Computed values

crystal	symmetry	system	method	remark	formation energy (E_F = E_g/2) [eV]
tetragonal Ag2InAlTe4 (silver indium aluminum telluride)	I-4	Mg_In, in the growth that favours it most	r2SCAN+rVV10 with HSE06 band edges	-	0.11
cubic ordered Mg0.75Zn0.25Se	P-43m	F_Se, in the growth that favours it most	r2SCAN+rVV10 with HSE06 band edges	further charges may be stable	1.25